{"formula": "tetragonal zirconium disilicide (ZrSi₂)", "sg": "I4/mmm, tetragonal", "xc": "DFT (r2SCAN)", "cell volume V (6 atoms) [Å³]": 98.25, "volume per atom [Å³]": 16.38}
{"formula": "rhombohedral ordered ZnS₀.₂₅Se₀.₅Te₀.₂₅", "sg": "R3m, rhombohedral", "xc": "r2SCAN+SOC", "cell volume V (hexagonal axes) [Å³]": 559.7, "number of atoms in the cell": 24}
{"formula": "rhombohedral lead iron zirconium oxide (PbFe₂ZrO₆)", "sg": "R3, rhombohedral", "xc": "DFT (PBE)", "cell volume V (hexagonal axes, 30 atoms) [Å³]": 368.6, "volume per atom [Å³]": 12.29}
{"formula": "trigonal calcium magnesium zinc phosphide (CaMg₃Zn₂P₄)", "sg": "P3̄m1, trigonal", "xc": "DFT (r2SCAN)", "cell volume V (Z = 1) [Å³]": 193.4, "volume per atom [Å³]": 19.34}
{"formula": "cubic magnesium cadmium sulfide (Mg₃CdS₄)", "sg": "P4̄3m, cubic", "xc": "r2SCAN+D4", "cell volume V [Å³]": 184.6, "number of formula units Z": 1}
{"formula": "Ba6BiP2Br3", "sg": "C2/m", "xc": "r2SCAN+rVV10", "cell volume V [Å³]": 931.4, "number of atoms in the cell": 24}
{"formula": "Rb2ScInI4Br2", "sg": "P-1", "xc": "DFT-LDA", "cell volume V (10 atoms) [Å³]": 378.9}
{"formula": "orthorhombic Cr-Mo-Ir-Zn compound CrMo₂Ir₆Zn₃", "sg": "Cmmm, orthorhombic", "xc": "DFT (PBEsol)", "cell volume V (24 atoms) [Å³]": 330.3}
{"formula": "rhombohedral Hf₂GeN₄", "sg": "R3̄, rhombohedral", "xc": "DFT (r2SCAN)", "cell volume V (hexagonal axes, 126 atoms) [Å³]": 1808}
{"formula": "TaZnIn2", "sg": "P4/mmm", "xc": "BEEF-vdW", "cell volume V [Å³]": 78.28, "number of formula units Z": 1}
{"formula": "rhombohedral lead tantalum vanadium oxide (PbTa₂V₂O₁₁)", "sg": "R3̄m, rhombohedral", "xc": "hybrid DFT (HSE06)", "cell volume V (hexagonal axes) [Å³]": 725.2, "number of atoms in the cell": 48}
{"formula": "Ta2NbSi3C6", "sg": "P3m1", "xc": "hybrid DFT (HSE06)", "cell volume V [Å³]": 146.2, "number of atoms in the cell": 12, "volume per atom [Å³]": 12.18}